{"formula": "rhombohedral MgAl3ZrN5", "sg": "R3m", "xc": "DFT-r2SCAN", "total spin moment [μB/formula unit]": 0.00}
{"formula": "tetragonal Mg3Sc4Rh", "sg": "P4/mmm", "xc": "r2SCAN+D3(BJ)-ATM", "remark": "doubtful; other calculations of this phase find no net moment", "net magnetic moment [μB/formula unit]": 1.03}